DFT results

Crystal  System  Method  Lattice thermal conductivity κL in the a direction [W/mK]  Lattice thermal conductivity along [010] [W/mK]  LTC along the c-axis [W/mK]
scrutinyite (PbO2)  at 600 K  DFT-r2SCAN  4.8  3.2  4.4